Cu2ZnSiSe4 [I-42m] was studied in HSE06+D3, where its net moment per formula unit equals 0.00 μB.
RbAg2AsS4 [I222] was studied in HSE06, where its net magnetic moment equals 0.00 μB per formula unit.
trigonal RbLiPaCl6 [P-31c] was studied in r2SCAN+rVV10, where its total magnetic moment equals 1.00 μB per formula unit.
Within r2SCAN, monoclinic Pd15SnB8 [Cm] is found to have a total spin moment of 0.00 μB/formula unit.
rhombohedral SnI3 [R3] was studied in r2SCAN+rVV10, where its net magnetic moment per formula unit equals 0.00 μB.
SrFe2Sb2 [P-3m1] was studied in HSE06 (remark: doubtful: it relaxed to a cell whose proportions differ from the given one's by over 8%; another spin order may be lower), where its magnetic moment equals 7.22 μB/formula unit.
ilmenite-type CaPbO3 [R-3] was studied in r2SCAN+rVV10, where its total magnetic moment equals 0.00 μB per formula unit.
Within PBEsol, Ta2MnFe [P4/mmm] is found to have a magnetic moment of 0.73 μB/formula unit.
Heusler MnRh2Sn [Fm-3m] was studied in r2SCAN (remark: other calculations of this phase find no net moment), where its total magnetic moment equals 5.04 μB per formula unit.
Within rev-vdW-DF2, orthorhombic RuAs2 [Cmce] is found to have a magnetic moment of 0.00 μB/formula unit.
Within PBEsol, tetragonal Pt4Ni3Ga [I4/mmm] is found to have a total magnetic moment per formula unit of 2.46 μB.
orthorhombic YTiN [Pmmn] was studied in r2SCAN, where its total spin moment per formula unit equals 0.00 μB.
Within r2SCAN, TiRuGe2O8 [Imm2] (remark: another spin order may be lower) is found to have a net magnetic moment of 2.00 μB per formula unit.
Within PBEsol, hexagonal LaCuCd [P-62m] is found to have a net moment of 0.00 μB per formula unit.
Within PBE, cubic NbOs [Pm-3m] is found to have a magnetic moment per formula unit of 0.00 μB.
Within r2SCAN, schafarzikite (FeSb2O4) (remark: in its own antiferromagnetic order) is found to have a magnetic moment of 0.00 μB per formula unit.